1. Ca4Zn2N2BiSb [I4/mmm, no. 139]: sX-LDA (remark: doubtful: it includes the strain energy of another functional's geometry) formation energy referenced to the P4/mmm phases of Ca2ZnNSb and Ca2ZnNBi 1.733 meV atom⁻¹